Simulation summary

HSE06+D3(BJ) run on Hg3Sb2I2 in P-1, #2 finished: cell volume V = 237.3 Å³, number of formula units Z = 1, volume per atom = 33.90 Å³
PET-OMAD-S (machine-learned potential) run on Lu6Al2N in Fm-3m, #225 finished: unit-cell volume = 782.2 Å³, number of formula units Z = 4
r2SCAN+rVV10+SOC run on CaTiF6 in Fm-3m, #225 finished: cell volume (Z = 4) = 554.7 Å³
r²SCAN run on Cs2Lu3Zn5Ge5 in P3m1 finished: volume of the unit cell (Z = 1) = 357.9 Å³
optB86b-vdW run on perovskite KMgF3 in Pm-3m finished: unit cell volume = 64.30 Å³, number of atoms in the cell = 5
r²SCAN run on YScS3 in Pnma finished: unit-cell volume = 426.0 Å³, number of formula units Z = 4
PBEsol run on KScNb2O6 in P4/mmm, #123 finished: unit-cell volume (10 atoms) = 127.5 Å³
PBEsol run on Al5Co2MnPtNi in Pm finished: cell volume (Z = 1) = 120.9 Å³
revTPSS run on Cd4S2SeTe in P-4m2, #115 finished: cell volume (8 atoms) = 230.1 Å³
PBE run on NbS in P-6m2, #187 finished: cell volume V = 31.36 Å³, number of atoms in the cell = 2
vdW-DF-cx run on TiGe3C4 in R3m, #160 finished: cell volume V (hexagonal axes) = 299.8 Å³, number of formula units Z = 3
MACE-MPA-0+D3(BJ) (machine-learned potential) run on tetragonal PbTiO3 in P4mm finished: unit cell volume (Z = 1) = 67.36 Å³
PBE run on TmNiBe2 in Cmcm finished: cell volume V = 225.9 Å³, number of atoms in the cell = 16
PET-OMat-S (machine-learned potential) run on rutile VO2 (remark: doubtful: it relaxed to a cell whose proportions differ from the given one's by over 8%) finished: unit cell volume = 61.83 Å³, number of formula units Z = 2, volume per atom = 10.30 Å³
r²SCAN run on BaMnO2 in Pna21, #33 finished: conventional cell volume (16 atoms) = 280.8 Å³
PET-MAD-S 1.6 (machine-learned potential) run on TiMoN2 in P3m1, #156 finished: unit cell volume (4 atoms) = 46.99 Å³
r²SCAN run on Nd3AgSiSe7 in P63, #173 finished: conventional cell volume (Z = 2) = 603.1 Å³, volume per atom = 25.13 Å³
r²SCAN run on MoSn15Ge16Si31N in P1, #1 finished: unit cell volume (Z = 1) = 1508 Å³
r²SCAN run on TaRu in C2/c, #15 finished: volume of the unit cell = 127.5 Å³, number of atoms in the cell = 8, volume per atom = 15.94 Å³
MACE-MPA-0 (machine-learned potential) run on Zr3RhCu2Al3 in P-62m, #189 finished: unit cell volume = 154.6 Å³, number of atoms in the cell = 9
r²SCAN run on Rh2ZnGe in Fm-3m, #225 finished: cell volume (Z = 4) = 215.4 Å³, volume per atom = 13.46 Å³
r2SCAN+D4 run on Ta2BSe2 in R-3m, #166 finished: volume of the conventional unit cell (hexagonal axes) = 269.5 Å³, number of atoms in the cell = 15, volume per atom = 17.97 Å³
PBEsol run on α-Cr2O3 finished: volume of the unit cell (hexagonal axes, 30 atoms) = 287.0 Å³, volume per atom = 9.565 Å³
r²SCAN run on Lu2YAlO6 in R-3 finished: unit cell volume (hexagonal axes) = 369.3 Å³, number of formula units Z = 3, volume per atom = 12.31 Å³
SevenNet-l3i5 (machine-learned potential) run on Ta6InSn in Pm-3, #200 finished: volume of the unit cell = 151.8 Å³, number of formula units Z = 1, volume per atom = 18.97 Å³
r²SCAN run on NaAu3TiS4 in P-43m finished: cell volume V (9 atoms) = 210.3 Å³, volume per atom = 23.37 Å³
r²SCAN run on ScRhPtIn in I-4m2, #119 finished: unit cell volume = 134.5 Å³, number of formula units Z = 2
PBEsol run on Co2PtNiCu4 in P3m1, #156 finished: unit cell volume = 93.59 Å³, number of formula units Z = 1
r2SCAN+U run on TlNpSnCl6 in P-31c, #163 finished: cell volume = 622.8 Å³, number of formula units Z = 2
r²SCAN run on HgTl2Te4 in I-4 finished: unit cell volume (Z = 2) = 519.1 Å³
r²SCAN run on LaThPbSb in P4/mmm, #123 finished: cell volume = 137.0 Å³, number of atoms in the cell = 4
PBE run on InGaAl2O6 in R3, #146 finished: unit cell volume (hexagonal axes) = 303.5 Å³, number of formula units Z = 3